DFT results

Calculations on Fm-3m CaF2(110)/Fm-3m CeO2(110), lattice match 2 with r2SCAN+rVV10 yield a work of separation W_sep of 2.01 J/m2, a minimum interfacial distance of 2.38 Å and an interfacial dipole shift of 0.155 eV. With r²SCAN, we obtain for NbFe2B [Cmcm] a magnetic moment of 0.00 μ_B/atom.